First-principles data

HSE03 run on Ti2Mo3 (R-3m) finished: unit-cell volume (hexagonal axes, Z = 3) = 233.7 Å³
r2SCAN+rVV10 run on BaGaSb3 (barium gallium antimonide) (Cc, No. 9) finished: unit-cell volume = 679.2 Å³, number of formula units Z = 4
r²SCAN run on HfBi intermetallic (P4/nmm, No. 129) finished: unit-cell volume = 109.6 Å³, number of atoms in the cell = 4, volume per atom = 27.40 Å³
PET-OMat-S+D3(BJ) (machine-learned potential) run on SbAs3Se6 (Pmc21, No. 26) finished: unit-cell volume = 489.8 Å³, number of formula units Z = 2
r2SCAN+rVV10 run on Ni8Sn2Sb (nickel tin antimonide) (Immm, No. 71) finished: unit-cell volume (22 atoms) = 291.1 Å³
r²SCAN run on SnSbSe3 (P-3m1) finished: unit-cell volume (Z = 2) = 279.2 Å³
r²SCAN run on Pd5B2 (palladium boride) (C2/c, No. 15) finished: unit-cell volume (28 atoms) = 347.8 Å³
r²SCAN run on AgSeO3 (P21/m, No. 11) finished: unit-cell volume = 249.1 Å³, number of atoms in the cell = 20
r²SCAN run on In2Si5 (R-3m) finished: unit-cell volume (hexagonal axes, Z = 3) = 409.9 Å³
r2SCAN+rVV10 run on Eu2VO4 (europium vanadium oxide) (I4/mmm, No. 139) finished: unit-cell volume = 177.9 Å³, number of atoms in the cell = 14, volume per atom = 12.71 Å³
HSE06+D3 run on K2CaGe2Te2O12 (R-3, No. 148) finished: unit-cell volume (hexagonal axes) = 735.9 Å³, number of atoms in the cell = 57
r2SCAN+U+rVV10 run on MnVO3 (manganese vanadium oxide) (P-1, No. 2) finished: unit-cell volume (Z = 2) = 105.1 Å³
HISS run on NaO (disodium peroxide) (C2/m, No. 12) finished: unit-cell volume (8 atoms) = 107.8 Å³, volume per atom = 13.48 Å³
rev-vdW-DF2 run on Al3SbSeS2 (Cm, No. 8) finished: unit-cell volume (14 atoms) = 305.5 Å³
r2SCANh run on MgHfN2 (magnesium hafnium nitride) (I41/amd, No. 141) finished: unit-cell volume = 177.9 Å³, number of atoms in the cell = 16
PET-OMat-S (machine-learned potential) run on Nb2IrCu intermetallic (Pmm2, No. 25) finished: unit-cell volume (4 atoms) = 63.16 Å³, volume per atom = 15.79 Å³
SevenNet-l3i5+D3(BJ) (machine-learned potential) run on Cd2SiO4 (cadmium orthosilicate) (C2/m, No. 12) finished: unit-cell volume (14 atoms) = 153.2 Å³
HSE06 run on CuAl2 (Cmcm) finished: unit-cell volume = 176.4 Å³, number of atoms in the cell = 12
r2SCAN+rVV10 run on BeMn2N3 (beryllium manganese nitride) (I-4m2, No. 119) finished: unit-cell volume (Z = 2) = 113.8 Å³
r²SCAN run on BaMgSi (barium magnesium silicide) (P63/mmc, No. 194) finished: unit-cell volume (Z = 2) = 184.2 Å³
TM run on KRbNaInF6 (F-43m, No. 216) finished: unit-cell volume = 630.1 Å³, number of formula units Z = 4
GGA-PBEsol run on Ta4Mo3 intermetallic (R-3m, No. 166) finished: unit-cell volume (hexagonal axes) = 346.4 Å³, number of atoms in the cell = 21, volume per atom = 16.50 Å³
r²SCAN run on EuHf(BO3)2 (R-3, No. 148) finished: unit-cell volume (hexagonal axes) = 363.0 Å³, number of atoms in the cell = 30
AM05 run on GaSb (gallium(III) antimonide) finished: unit-cell volume (Z = 4) = 229.9 Å³
rev-vdW-DF2 run on Tl2HgSiSe4 (I-42m, No. 121) finished: unit-cell volume = 523.0 Å³, number of formula units Z = 2
HSE06 run on CuIn3Sb2Te2 (P-4m2, No. 115) finished: unit-cell volume = 262.6 Å³, number of formula units Z = 1
GGA-PBEsol run on Tc5Ge2As2 (C2/m, No. 12) finished: unit-cell volume (18 atoms) = 281.0 Å³
PET-MAD-S 1.6 (machine-learned potential) run on Pd5Cu intermetallic (P-62m, No. 189) finished: unit-cell volume (Z = 1) = 87.20 Å³
r²SCAN run on Ti6PbBi (Pm-3) finished: unit-cell volume = 150.2 Å³, number of atoms in the cell = 8
r2SCAN+rVV10 run on Sb3SeBr4Cl3 (P3m1) finished: unit-cell volume = 343.3 Å³, number of formula units Z = 1, volume per atom = 31.21 Å³
HSE06+D3 run on C14H4Br10 (P-1) finished: unit-cell volume = 522.6 Å³, number of atoms in the cell = 28
r²SCAN run on Zr8Ir5RhPd2 intermetallic (Cm, No. 8) finished: unit-cell volume = 591.9 Å³, number of atoms in the cell = 32, volume per atom = 18.50 Å³